Within r2SCAN meta-GGA, In₇Pd₂Pr in I4/mmm is found to have a mass density of 8.20 g/cm3, a decomposition energy ΔE_d (compound minus competing phases) of -8 meV/atom and a Fermi-level density of states of 0.27 per eV per atom.
O₁₂Os₂Sr₃Tc₂ in R32 was studied in r2SCAN+rVV10, where its mass density equals 7.26 g/cm3, its decomposition energy ΔE_d (compound minus competing phases) equals 39 meV/atom and its crystal binding energy relative to isolated atoms equals 5.80 eV/atom.
In the lab, N4Si3 (amorphous) shows a density of 3.1 g/cm³. In the lab, N4Si3 (α, P31c) shows a cohesive energy of 3993.2 kJ/mol, or 5.9124 eV per atom. Within r2SCAN meta-GGA, N₄Si₃ in Pnma is found to have a mass density of 3.25 g/cm3 and a crystal binding energy relative to isolated atoms of 5.98 eV/atom.
Sr3OI4 in P-1 was studied in r2SCAN+rVV10, where its mass density equals 4.50 g/cm3, its decomposition energy ΔE_d (compound minus competing phases) equals 69 meV/atom and its crystal binding energy relative to isolated atoms equals 4.01 eV/atom.
Within DFT (PBE), Br₂CDy₂ in P3̄m1 is found to have a mass density of 6.23 g/cm3.
Within r2SCAN+U, FeO₅S in P4/n is found to have a mass density of 3.73 g/cm3 and a Fermi-level density of states of 0.41 per eV per atom.
Within r2SCAN+rVV10, La3Ac3B2N7 in Cm is found to have a mass density of 8.06 g/cm3 and a decomposition energy ΔE_d (compound minus competing phases) of 1 meV/atom.
As measured, ClFeO (Pmmn) has a density of 3.606 g/cm³ (single crystal, X-ray density). Within r2SCAN+U+rVV10, ClFeO in P4/nmm is found to have a mass density of 3.09 g/cm3.
YIrSn in Pnma was studied in r2SCAN meta-GGA, where its mass density equals 10.44 g/cm3, its decomposition energy ΔE_d (compound minus competing phases) equals -73 meV/atom, its crystal binding energy relative to isolated atoms equals 5.74 eV/atom and its Fermi-level density of states equals 0.46 per eV per atom.
Ca2P2S6 in P21/c was studied in r2SCAN+rVV10, where its mass density equals 2.56 g/cm3, its decomposition energy ΔE_d (compound minus competing phases) equals -139 meV/atom and its crystal binding energy relative to isolated atoms equals 4.26 eV/atom.
ScPtSn in P-62m was studied in r2SCAN meta-GGA, where its mass density equals 10.16 g/cm3 and its Fermi-level density of states equals 0.35 per eV per atom.
Within r2SCAN+rVV10, NdOBr in P4/nmm is found to have a mass density of 6.52 g/cm3 and a decomposition energy ΔE_d (compound minus competing phases) of -156 meV/atom.
Experimentally, As2Zn3 (phase not stated) has a density of 5.53 g/cm³ (300 K). Within r2SCAN meta-GGA, As₂Zn₃ in R3m is found to have a mass density of 5.67 g/cm3, a decomposition energy ΔE_d (compound minus competing phases) of 41 meV/atom, a crystal binding energy relative to isolated atoms of 2.21 eV/atom and a Fermi-level density of states of 0.08 per eV per atom.
CuGa₂Ti in P4/mmm was studied in DFT (PBE), where its mass density equals 7.09 g/cm3, its decomposition energy ΔE_d (compound minus competing phases) equals -36 meV/atom, its crystal binding energy relative to isolated atoms equals 3.88 eV/atom and its Fermi-level density of states equals 0.42 per eV per atom.
Experimentally, O4SSn (Pnma) has a density of 4.15 g/cm³ (orthorhombic, 298 K). O₄SSn in Pnma was studied in r2SCAN+rVV10, where its mass density equals 4.31 g/cm3, its decomposition energy ΔE_d (compound minus competing phases) equals 54 meV/atom and its crystal binding energy relative to isolated atoms equals 4.51 eV/atom.
Zr2PdH2 in I4/mmm was studied in r2SCAN meta-GGA, where its mass density equals 7.48 g/cm3, its decomposition energy ΔE_d (compound minus competing phases) equals 61 meV/atom, its crystal binding energy relative to isolated atoms equals 4.62 eV/atom and its Fermi-level density of states equals 0.67 per eV per atom.
Within r2SCAN+U, Br₂Cl₄Cs₂Mn in I4/mmm is found to have a mass density of 3.62 g/cm3 and a decomposition energy ΔE_d (compound minus competing phases) of 41 meV/atom.
In the lab, B2Nb (P6/mmm) shows a density of 6.98 g/cm³ (hexagonal) and a cohesive energy of 480.3 kcal/mol (derived from formation enthalpy at 298 K). Within r2SCAN meta-GGA, hexagonal B₂Nb is found to have a mass density of 6.87 g/cm3, a crystal binding energy relative to isolated atoms of 7.03 eV/atom and a Fermi-level density of states of 0.33 per eV per atom.
Li3OI in Pm-3m was studied in r2SCAN meta-GGA, where its mass density equals 3.85 g/cm3, its decomposition energy ΔE_d (compound minus competing phases) equals 120 meV/atom and its crystal binding energy relative to isolated atoms equals 3.39 eV/atom.
Within r2SCAN+rVV10, Li₃S₄V in I4̄2m is found to have a mass density of 2.06 g/cm3 and a crystal binding energy relative to isolated atoms of 3.99 eV/atom.
AuF₆Li in R3̄c was studied in r2SCAN meta-GGA, where its mass density equals 5.23 g/cm3, its decomposition energy ΔE_d (compound minus competing phases) equals 23 meV/atom and its crystal binding energy relative to isolated atoms equals 2.90 eV/atom.
Within DFT (PBEsol), Al₂PtRe in Fm3̄m is found to have a mass density of 13.05 g/cm3 and a Fermi-level density of states of 0.31 per eV per atom.
Within r2SCAN+U, CsI₃Mn in P6₃/mmc is found to have a mass density of 4.53 g/cm3 and a decomposition energy ΔE_d (compound minus competing phases) of -4 meV/atom.
AgGe₂SbTe₄ in R3̄m was studied in r2SCAN+rVV10, where its mass density equals 6.76 g/cm3, its decomposition energy ΔE_d (compound minus competing phases) equals 42 meV/atom and its crystal binding energy relative to isolated atoms equals 3.06 eV/atom.
Within r2SCAN meta-GGA, CsPPbS₄ in Pnma is found to have a mass density of 4.10 g/cm3 and a crystal binding energy relative to isolated atoms of 3.52 eV/atom.
When Te2Br (Pnma) is measured, the density is 5.8 g/cm³ (single crystal, X-ray density, X-ray diffraction). Te2Br in Cmmm was studied in rev-vdW-DF2, where its mass density equals 4.52 g/cm3 and its Fermi-level density of states equals 0.313 per eV per atom.
In the lab, As2Ni (Pnnm) shows a density of 7.1 g/cm³ (rammelsbergite, specific gravity). rammelsbergite (As₂Ni) was studied in DFT (PBE), where its mass density equals 6.92 g/cm3, its decomposition energy ΔE_d (compound minus competing phases) equals -36 meV/atom, its crystal binding energy relative to isolated atoms equals 3.82 eV/atom and its Fermi-level density of states equals 0.46 per eV per atom.
MgMoB3 in Cmcm (no spin) was studied in r2SCAN meta-GGA, where its mass density equals 5.29 g/cm3, its crystal binding energy relative to isolated atoms equals 5.47 eV/atom and its Fermi-level density of states equals 0.24 per eV per atom.
Ge₂LuNi₂ in I4/mmm was studied in r2SCAN meta-GGA, where its mass density equals 9.43 g/cm3, its decomposition energy ΔE_d (compound minus competing phases) equals -46 meV/atom, its crystal binding energy relative to isolated atoms equals 4.93 eV/atom and its Fermi-level density of states equals 0.59 per eV per atom.
Within r2SCAN+U, Ba₂CoO₆Ta in I4/mmm is found to have a mass density of 7.61 g/cm3.
Within r2SCAN meta-GGA, Ni₉Si₂Ti₈ in P6̄m2 is found to have a mass density of 6.59 g/cm3, a decomposition energy ΔE_d (compound minus competing phases) of 27 meV/atom, a crystal binding energy relative to isolated atoms of 5.20 eV/atom and a Fermi-level density of states of 0.85 per eV per atom.
Within optB86b-vdW, As₂Ga₂MgS₂Se₂ in P3̄m1 is found to have a mass density of 4.25 g/cm3 and a decomposition energy ΔE_d (compound minus competing phases) of 91 meV/atom.